Q: What does DFT-LDA give for Na2 S3 Si1 (space group Cmc21, #36)?
A: The calculated lowest direct band-gap energy E_dir is 3.033 eV.

Task: estimate the OFR2 result for Cd2 Hg1 S6 Zn3 (space group P3m1, #156) (ε_biax = +2% in the (10-10) plane).
Answer: calculated lowest direct band-gap energy E_dir 0.741 eV

Task: estimate the evGW0@r²SCAN result for Ba1 Cu2 Hf1 S4 (space group I222, #23) (+2.4% [100] uniaxial strain).
Answer: calculated lowest direct band-gap energy E_dir 2.682 eV

Task: estimate the HSE result for the (11-20) surface plane of Cd1 Pb2 S5 Sn2 (space group R-3m, #166) (6.1 Å thick film).
Answer: calculated lowest direct band-gap energy E_dir 0.553 eV

Q: What does DD-PBE0 give for IrInS (space group Pmn21)?
A: The calculated lowest direct band-gap energy E_dir is 0.955 eV.